First-principles data

Compound  Symmetry  Theory  Remark  Result
In4AlP2N3  Imm2  MS-PBEl  -  unit-cell volume 366.1 Å³; number of formula units Z 2
NaInTe₂  I4/mcm  PET-OMAD-S (machine-learned potential)  -  unit cell volume (Z = 4) 479.2 Å³
AgAlSe₂  P4̄m2  DFT (PBEsol)  -  unit-cell volume (Z = 1) 96.32 Å³
LiPd₂Sn  Fm3̄m  optB86b-vdW  -  volume of the unit cell (Z = 4) 250.1 Å³; volume per atom 15.63 Å³
LiCuInS₃  Imm2  DFT (PBEsol)  -  unit cell volume 223.0 Å³; number of formula units Z 2
WMoN₂  P3̄m1  rev-vdW-DF2  -  volume of the unit cell (16 atoms) 161.1 Å³
La₂PdPt₄Al₃  P4̄m2  DFT (r2SCAN)  -  volume of the conventional unit cell 194.0 Å³; number of formula units Z 1
ZnSiP₂  Pna2₁  DFT (r2SCAN)  -  cell volume V 303.1 Å³; number of formula units Z 4; volume per atom 18.95 Å³
CuIn₃P₂Se₂  P4̄m2  DFT (r2SCAN)  -  unit cell volume 201.1 Å³; number of formula units Z 1
Ta3IrAl2C  Fd-3m  DFT (r2SCAN)  -  conventional cell volume (112 atoms) 1598 Å³
PtNi₃Al₄  Im3̄m  rMS-RPBEl  -  volume of the unit cell 202.6 Å³; number of atoms in the cell 16; volume per atom 12.66 Å³
C₁₆H₁₁IO  P1  r2SCAN+rVV10+SOC  -  unit cell volume 312.4 Å³; number of atoms in the cell 29
Y2O2Cl5  Cmmm  rMS-RPBEl  -  unit cell volume (18 atoms) 516.5 Å³
Au  Cmcm  MACE-MPA-0 (machine-learned potential)  doubtful  volume of the conventional unit cell (4 atoms) 72.37 Å³
MgZnSe₂  P4̄m2  r2SCAN+rVV10  -  unit cell volume 96.80 Å³; number of formula units Z 1
Zr₆CuAuAl₄  I4/mmm  DFT (r2SCAN)  -  unit cell volume 452.6 Å³; number of formula units Z 2
CdBr₂  P6₃mc  r2SCAN+D4  -  unit-cell volume (6 atoms) 175.8 Å³; volume per atom 29.30 Å³
BaLaCoO₄  I4mm  DFT (r2SCAN)  -  conventional cell volume (14 atoms) 189.3 Å³; volume per atom 13.52 Å³
Ag2Al  P-62m  DFT (PBEsol)  -  volume of the conventional unit cell (Z = 3) 144.7 Å³
Hf₃Pd₂Pb₃  P6̄2m  PET-MAD-S 1.6 (machine-learned potential)  -  volume of the conventional unit cell 170.5 Å³; number of formula units Z 1
Fe4Ta4Si7  I4/mmm  DFT (PBE)  -  volume of the conventional unit cell (60 atoms) 786.6 Å³; volume per atom 13.11 Å³
SrCaAuN  Cmcm  SevenNet-l3i5 (machine-learned potential)  -  cell volume V (16 atoms) 355.8 Å³
Mo2S2TeSe  Imm2  DFT (r2SCAN)  -  volume of the conventional unit cell 510.1 Å³; number of formula units Z 4
orthorhombic LuFeO₃  Pnma  DFT (r2SCAN)  -  unit cell volume 218.4 Å³; number of formula units Z 4
Mo2TaV3C4  P-3m1  DFT (PBEsol)  -  unit-cell volume 112.5 Å³; number of atoms in the cell 10
PtNi₃Pd₂Si₂  Pm  DFT (PBE)  -  unit-cell volume 103.6 Å³; number of formula units Z 1; volume per atom 12.95 Å³
Nb₅Cr₄Fe  P4/mmm  DFT (r2SCAN)  -  unit-cell volume (Z = 1) 148.2 Å³
Ba2Ca4TiO8  I4/mmm  LDA+U  -  unit cell volume (30 atoms) 473.7 Å³
Sc5Al3N8  Immm  DFT (r2SCAN)  -  volume of the unit cell (32 atoms) 331.1 Å³
Ca₂LuY₂Co₅C₅  Pmmm  DFT (r2SCAN)  -  unit cell volume (Z = 2) 462.9 Å³
KHfBr₃  P6₃/mmc  DFT (r2SCAN)  -  volume of the unit cell 301.6 Å³; number of atoms in the cell 10
Cs2AsF5  I4mm  DFT (r2SCAN)  -  unit cell volume (16 atoms) 362.7 Å³